Calculated properties

## Sr4GeSeI2 [P2/m]
r2SCAN+D3(BJ) results
median energy of the optical transitions: 3.337 eV

## CaMgPN3 [Cm], 1:1 superlattice
RS-DDH results
median energy of the optical transitions: 10.21 eV